Calculated properties

Sr3In2O5F2 (I4/mmm, No. 139) by r²SCAN => stiffness matrix element C11 162 GPa, stiffness matrix element C12 111 GPa, stiffness matrix element C13 73.1 GPa, stiffness matrix element C33 160 GPa, stiffness matrix element C44 27.4 GPa, stiffness matrix element C66 57.6 GPa
ZnGa2Te3S (P1, No. 1) by r2SCAN+rVV10 => stiffness matrix element C11 62.1 GPa, stiffness matrix element C12 29.2 GPa, stiffness matrix element C13 31.4 GPa, stiffness matrix element C22 60.1 GPa, stiffness matrix element C23 31.3 GPa, stiffness matrix element C33 61.3 GPa
BaGeTe3 (C2/m, No. 12) by r2SCAN+rVV10 => stiffness matrix element C44 17.7 GPa, stiffness matrix element C55 19.5 GPa, stiffness matrix element C66 1.9 GPa, stiffness matrix element C15 5.1 GPa, stiffness matrix element C25 0.8 GPa, stiffness matrix element C35 8.8 GPa
BaNpO4(OH)·H2O (P-1, No. 2) by r²SCAN => stiffness matrix element C45 1.3 GPa, stiffness matrix element C46 5.1 GPa, stiffness matrix element C56 0.0 GPa
Zr6TaIn5 (Cmmm) by r²SCAN => stiffness matrix element C11 138 GPa, stiffness matrix element C12 74.4 GPa, stiffness matrix element C13 99.2 GPa, stiffness matrix element C22 156 GPa, stiffness matrix element C23 90.5 GPa, stiffness matrix element C33 123 GPa
La2AuIn2 (C2/m, No. 12) by r²SCAN => stiffness matrix element C44 36.0 GPa, stiffness matrix element C55 23.6 GPa, stiffness matrix element C66 23.1 GPa, stiffness matrix element C15 2.4 GPa, stiffness matrix element C25 3.6 GPa, stiffness matrix element C35 -0.2 GPa
YRhIn2 (Cmcm, No. 63) by r²SCAN => stiffness matrix element C44 46.5 GPa, stiffness matrix element C55 71.2 GPa, stiffness matrix element C66 21.7 GPa
NaSCN·2H2O (C2/c) by r2SCAN+rVV10 => stiffness matrix element C11 58.5 GPa, stiffness matrix element C12 16.5 GPa, stiffness matrix element C13 8.7 GPa, stiffness matrix element C22 36.8 GPa, stiffness matrix element C23 11.5 GPa, stiffness matrix element C33 25.7 GPa
BaIrO3 (P63/mmc, No. 194) by r²SCAN (remark: elastically unstable) => stiffness matrix element C11 126 GPa, stiffness matrix element C12 81.4 GPa, stiffness matrix element C13 44.1 GPa, stiffness matrix element C33 281 GPa, stiffness matrix element C44 -7.4 GPa
Eu2AgSi3 (Fddd) by r²SCAN => stiffness matrix element C44 41.6 GPa, stiffness matrix element C55 43.2 GPa, stiffness matrix element C66 62.3 GPa
MgMnAu2 (Fm-3m, No. 225) by r²SCAN => stiffness matrix element C11 123 GPa, stiffness matrix element C12 98.0 GPa, stiffness matrix element C44 64.2 GPa
Sr2OsH6 (Fm-3m) by r²SCAN => stiffness matrix element C11 110 GPa, stiffness matrix element C12 26.5 GPa, stiffness matrix element C44 30.2 GPa
ScMoC2 (P63/mmc) by r²SCAN => stiffness matrix element C11 454 GPa, stiffness matrix element C12 131 GPa, stiffness matrix element C13 176 GPa, stiffness matrix element C33 419 GPa, stiffness matrix element C44 48.8 GPa
ZnV2O6 (P-1) by r²SCAN => stiffness matrix element C24 3.1 GPa, stiffness matrix element C25 -0.9 GPa, stiffness matrix element C26 -20.5 GPa, stiffness matrix element C34 3.1 GPa, stiffness matrix element C35 -13.1 GPa, stiffness matrix element C36 -26.8 GPa
NbMoSi4 (P2, No. 3) by r²SCAN => stiffness matrix element C44 156 GPa, stiffness matrix element C55 165 GPa, stiffness matrix element C66 153 GPa, stiffness matrix element C15 -3.0 GPa, stiffness matrix element C25 2.7 GPa, stiffness matrix element C35 -1.9 GPa
Sc5MoN6 (C2/m, No. 12) by r²SCAN => stiffness matrix element C46 8.3 GPa
Rh3Zn2Sn (P4/mmm, No. 123) by r²SCAN => stiffness matrix element C11 266 GPa, stiffness matrix element C12 158 GPa, stiffness matrix element C13 138 GPa, stiffness matrix element C33 288 GPa, stiffness matrix element C44 88.9 GPa, stiffness matrix element C66 97.6 GPa
Y4PtPSe2 (P2/m) by r²SCAN => stiffness matrix element C44 55.4 GPa, stiffness matrix element C55 42.5 GPa, stiffness matrix element C66 43.7 GPa, stiffness matrix element C15 -8.4 GPa, stiffness matrix element C25 15.5 GPa, stiffness matrix element C35 2.0 GPa
RbAl3P6O20 (C2221, No. 20) by r²SCAN => stiffness matrix element C44 33.4 GPa, stiffness matrix element C55 42.7 GPa, stiffness matrix element C66 38.0 GPa
Tm2Ni3B6 (Cmmm, No. 65) by r²SCAN => stiffness matrix element C44 156 GPa, stiffness matrix element C55 172 GPa, stiffness matrix element C66 147 GPa
BiTe2 (C2/m, No. 12) by r2SCAN+rVV10 => stiffness matrix element C46 -4.7 GPa
LiGaMo2O8 (P-1, No. 2) by r²SCAN => stiffness matrix element C24 -6.5 GPa, stiffness matrix element C25 2.7 GPa, stiffness matrix element C26 -14.9 GPa, stiffness matrix element C34 6.2 GPa, stiffness matrix element C35 16.6 GPa, stiffness matrix element C36 -15.7 GPa
ZrCo5P2 (Immm, No. 71) by r²SCAN => stiffness matrix element C44 77.1 GPa, stiffness matrix element C55 174 GPa, stiffness matrix element C66 135 GPa
Zr8Fe2Zn (C2/m) by r²SCAN => stiffness matrix element C46 -7.1 GPa